DFT results

With Boltzmann equation in r2SCAN, we obtain for monoclinic Bi5AgS8 in C2/m, No. 12 (temperature: 300) a mean width of the phonons, as a share of their frequency, at 300 K by the Boltzmann equation in r2SCAN of 10.47 %.